DFT results

RbLiZnPo$_2$ [I$\bar{4}$m2] was studied in DFT-HSE06, where its calculated band gap E$_g$ equals 1.4 eV.
Within DFT-r2SCAN, a Ti$_3$Ni$_4$(11$\bar{2}$0) slab [R$\bar{3}$] (terminated by 2 Ni over Ti and, on the other side, terminated by Ti over Ni) is found to have a mean surface energy γ of 2.15 J/m² and a mean surface stress (f$_{xx}$ + f$_{yy}$)/2 (tension positive) of 1.7 N/m.